Calculated properties

* intermetallic Ba<sub>2</sub>MgZn<sub>4</sub>Al<sub>3</sub> (P-4m2): DFT (r2SCAN) second-order elastic constant C<sub>11</sub> 96.8 GPa, second-order elastic constant C<sub>13</sub> 35.1 GPa, second-order elastic constant C<sub>33</sub> 71.4 GPa, second-order elastic constant C<sub>44</sub> 32.7 GPa, second-order elastic constant C<sub>66</sub> 23.3 GPa
* intermetallic In<sub>5</sub>Ga<sub>2</sub>Sn<sub>2</sub> (C2/m): DFT (r2SCAN) second-order elastic constant C<sub>44</sub> 5.8 GPa, second-order elastic constant C<sub>55</sub> 13.5 GPa, second-order elastic constant C<sub>66</sub> 12.8 GPa, second-order elastic constant C<sub>15</sub> -6.6 GPa, second-order elastic constant C<sub>25</sub> -8.6 GPa, second-order elastic constant C<sub>35</sub> -2.0 GPa
* MgRuAs (Pnma): DFT (r2SCAN) second-order elastic constant C<sub>11</sub> 221 GPa, second-order elastic constant C<sub>12</sub> 67.0 GPa, second-order elastic constant C<sub>13</sub> 83.9 GPa, second-order elastic constant C<sub>22</sub> 229 GPa, second-order elastic constant C<sub>23</sub> 131 GPa, second-order elastic constant C<sub>33</sub> 235 GPa
* C5H10ErNO8 (P21): r2SCAN+rVV10 second-order elastic constant C<sub>44</sub> 23.4 GPa, second-order elastic constant C<sub>55</sub> 16.6 GPa, second-order elastic constant C<sub>66</sub> 16.2 GPa, second-order elastic constant C<sub>15</sub> -1.8 GPa, second-order elastic constant C<sub>25</sub> 0.4 GPa, second-order elastic constant C<sub>35</sub> -3.2 GPa
* Hf<sub>3</sub>CAs (Cmcm): DFT (r2SCAN) second-order elastic constant C<sub>11</sub> 332 GPa, second-order elastic constant C<sub>12</sub> 106 GPa, second-order elastic constant C<sub>13</sub> 100 GPa, second-order elastic constant C<sub>22</sub> 234 GPa, second-order elastic constant C<sub>23</sub> 124 GPa, second-order elastic constant C<sub>33</sub> 326 GPa
* CuIn<sub>5</sub>Te<sub>8</sub> (copper indium telluride) (C2): r2SCAN+rVV10 second-order elastic constant C<sub>44</sub> 22.2 GPa, second-order elastic constant C<sub>55</sub> 9.4 GPa, second-order elastic constant C<sub>66</sub> 21.9 GPa, second-order elastic constant C<sub>15</sub> 0.2 GPa, second-order elastic constant C<sub>25</sub> 0.0 GPa, second-order elastic constant C<sub>35</sub> -0.5 GPa
* intermetallic VFeRhPt (Pmmm): DFT (r2SCAN) second-order elastic constant C<sub>44</sub> 190 GPa, second-order elastic constant C<sub>55</sub> 157 GPa, second-order elastic constant C<sub>66</sub> 147 GPa
* intermetallic Ba<sub>2</sub>Pt<sub>2</sub>GaSn<sub>3</sub> (Cm): DFT (r2SCAN) second-order elastic constant C<sub>46</sub> 0.2 GPa
* CaAsP (Cc): DFT (r2SCAN) second-order elastic constant C<sub>46</sub> -5.2 GPa
* Sr<sub>6</sub>CoRu<sub>2</sub>O<sub>12</sub> (strontium cobalt ruthenium oxide) (C2/m): r2SCAN+U second-order elastic constant C<sub>11</sub> 202 GPa, second-order elastic constant C<sub>12</sub> 82.1 GPa, second-order elastic constant C<sub>13</sub> 79.3 GPa, second-order elastic constant C<sub>22</sub> 203 GPa, second-order elastic constant C<sub>23</sub> 82.7 GPa, second-order elastic constant C<sub>33</sub> 233 GPa
* C<sub>10</sub>H<sub>16</sub>O<sub>4</sub>S<sub>2</sub> (P-1): r2SCAN+rVV10 second-order elastic constant C<sub>24</sub> 1.7 GPa, second-order elastic constant C<sub>25</sub> -0.7 GPa, second-order elastic constant C<sub>26</sub> 0.8 GPa, second-order elastic constant C<sub>34</sub> -6.5 GPa, second-order elastic constant C<sub>35</sub> -6.5 GPa, second-order elastic constant C<sub>36</sub> 4.0 GPa
* intermetallic MnGa (C2/m): DFT (r2SCAN) second-order elastic constant C<sub>11</sub> 171 GPa, second-order elastic constant C<sub>12</sub> 44.2 GPa, second-order elastic constant C<sub>13</sub> 35.8 GPa, second-order elastic constant C<sub>22</sub> 169 GPa, second-order elastic constant C<sub>23</sub> 74.2 GPa, second-order elastic constant C<sub>33</sub> 192 GPa